r²SCAN+U shifted to the HSE06 gap gives PbCrVO5 in C2/c a refractive index at 589 nm for light polarized at 12° to a of 2.31, a n(589 nm) at 37° from c of 2.32 and a nb(589 nm) of 2.40. hybrid DFT (HSE06) gives TiZr5C6 in C2/m a density of states within about 0.4 eV of the Fermi energy of 0.106 states/eV per atom. DFT (r2SCAN) predicts that Nb5B3 in Cmcm has a crystal density of 7.90 g/cm^3, an energy relative to competing phases of 35 meV atom⁻¹, an E_coh of 6.98 eV per atom and a Fermi-level density of states of 0.51 per eV per atom. DFT-PBEsol gives Na3K3Zn2NiO6 in P31m a theoretical energy gap of 0.00 eV. DFT (r2SCAN) gives NaTlN in C2/m a number of electrons in occupied 6s states per Tl atom of 1.5, a normalized first moment of the occupied Tl 6s projected density of states about EF of -5.90 eV, a number of electrons in occupied 6p states per Tl atom of 1.8, a normalized first moment of the occupied Tl 6p projected density of states about EF of -2.42 eV, a number of electrons in occupied 2p states per N atom of 3.5 and a normalized first moment of the occupied N 2p projected density of states about EF of -7.57 eV. r²SCAN with HSE06 band edges predicts that a missing H atom (VH) in Li2(OH)I in Pnma has a ZPL of the conduction-band-to-defect transition (initial charge state 0) of 3.13 eV, a relaxation energy for electron capture in charge state 0 of 1.01 eV, a ⟨ħω⟩ (e⁻ capture, initial q = 0) of 58 meV, a classical nonradiative multiphonon (NMP) barrier for electron capture in charge state 0 of 1.12 eV, an emission peak energy for radiative electron capture in charge state 0 of 2.12 eV and a 300 K emission peak width (FWHM) for capture of a CBM electron by the 0 charge state of 0.63 eV. DFT (r2SCAN) gives Sc3Ru3As2P in P-62m a ρλ product along the least favorable axis of 117 ×10⁻¹⁶ Ω m². DFT-PBEsol gives the (11-20) surface of Co5Pd3 in P3m1 (3.9 Å thick) a density of states within about 0.2 eV of the Fermi energy of 1.214 states/eV per atom, a spin polarization near EF of -70.98 % and a maximum atom-resolved spin moment of 2.010 μ_B. hybrid DFT (HSE06) predicts that the Be–Mg complex (BeGa–MgGa) in GaN (remark: the host may rearrange around Be_Ga–Mg_Ga(+1)) has a binding energy (positive means attraction) for Fermi level at the valence band maximum of 0.70 eV. DFT (r2SCAN) predicts that MgZrCuAg in F-43m has a number of electrons in occupied 4d states per Zr atom of 3.5, a normalized first moment of the occupied Zr 4d projected density of states about EF of -1.81 eV, a number of electrons in occupied 3d states per Cu atom of 9.7, a normalized first moment of the occupied Cu 3d projected density of states about EF of -3.02 eV, a number of electrons in occupied 4d states per Ag atom of 9.7 and a normalized first moment of the occupied Ag 4d projected density of states about EF of -5.53 eV. hybrid DFT (HSE06) predicts that AgCuHgSiSe4 in I-4 has a theoretical direct band gap of 0.85 eV, a theoretical band gap with SOC of 0.78 eV and a theoretical spin-orbit-corrected direct band-gap energy of 0.78 eV. BEEF-vdW predicts that a neutral Pt vacancy (next to 4 Ag and 8 Pt) in ZrPt6Ag in P4/mmm (32-atom cell, from the pure elements) has a formation energy of 1.35 eV. DFT (r2SCAN) predicts that K on 6H-SiC(000-1) has a specific interface energy γi of 2.49 J m-2. r²SCAN+rVV10 predicts that PaOTe in P4/nmm has a volume of 21.8 Å³/atom. SCAN+rVV10 predicts that HfMnCrO6 in P312 (remark: doubtful: it includes the strain energy of another functional's geometry) has a ΔEf of -2.73 eV per atom. DFT (r2SCAN) gives BaP8 in P-1 a formation energy relative to the convex hull of 3 meV atom⁻¹, an E_coh of 3.64 eV per atom and a crystal density of 3.15 g/cm^3.